Computed values

r2SCAN run on ZnScCrS4 in Imma finished: Pugh's ratio B/G = 2.19, compressional wave velocity = 6.23 km/s, S-wave velocity VS = 3.32 km/s, average speed of sound = 3.71 km/s, ΘD = 413 K, κph,min = 1.0 W/mK
PET-MAD-S 1.6+D3(BJ) (machine-learned potential) run on CsClF₆ in R3̄ finished: formation enthalpy = -1.35 eV/atom
PBEsol run on Ag₆In in C2/m finished: average volume per atom = 17.3 A^3/atom
r²SCAN+rVV10 run on cubic CaF₂(111)/hexagonal BaAgSb(101̄0) finished: work of separation per unit area = 0.229 J/m2, minimum distance across the interface d_min = 2.41 angstrom, interface dipole barrier = -0.216 eV
MACE-MPA-0 (machine-learned potential) run on Nb4V2CN in P-3m1 finished: formation enthalpy = -0.34 eV/atom
DD-RSH-CAM run on MgLa₂SnO₆ in R3̄ finished: computed bandgap = 7.23 eV
r2SCAN run on Cu₇Ag in P4/mmm finished: plasma energy ħω_p = 8.7 eV, ⟨v_F²⟩^(1/2) = 1.12 ×10⁶ m/s, ω_log = 16 meV, root-mean-square phonon energy ħω_2 weighted by electron–phonon coupling = 19 meV, Eliashberg function moment 2∫ω α²F(ω) dω = 51 meV², phonon energy ħω where cumulative λ(ω) reaches λ/2 = 17 meV
r²SCAN+D3(BJ) run on Ca₂Ti₂SnSiO₁₀ in C2, +1.5% biaxial strain parallel to (010) finished: energy relative to the unstrained structure = 3.446 meV per atom, average in-plane stress (tensile positive) = 2.939 GPa